| Compound | Symmetry | Method | Result |
|---|---|---|---|
| SnZrSr₂O₆ | Fm3̄m, cubic | r²SCAN+SOC | spin-orbit split-off energy 0.018 eV; spin splitting of the valence band 0.00 meV; valence-band spin-splitting strength α_v 0.00 eV Å; spin splitting Δ_CB 0.00 meV; spin-splitting parameter α of the conduction band 0.00 eV Å |
| NbGaSr₂O₆ | Fm3̄m, cubic | r²SCAN+SOC | spin-orbit split-off energy 0.018 eV; spin splitting of the valence band 0.00 meV; valence-band spin-splitting strength α_v 0.00 eV Å; conduction-band split-off energy 0.10 eV; spin splitting Δ_CB 0.00 meV |
| RhTl₄SbCl₁₂ | P4/mmm, tetragonal | r²SCAN+SOC | spin-orbit split-off energy 0.18 eV; spin splitting of the valence band 0.00 meV; valence-band spin-splitting strength α_v 0.00 eV Å; spin splitting Δ_CB 0.00 meV; spin-splitting parameter α of the conduction band 0.00 eV Å |
| Al₂SbAs | P4̄m2, tetragonal | r²SCAN+SOC | spin-orbit split-off energy 0.51 eV; spin splitting of the valence band 0.00 meV; spin splitting Δ_CB 0.00 meV |
| Rh₂TiHfSb₂ | Pm, monoclinic | r²SCAN+SOC | spin-orbit split-off energy 0.10 eV; spin splitting of the valence band 0.00 meV; spin splitting Δ_CB 0.00 meV |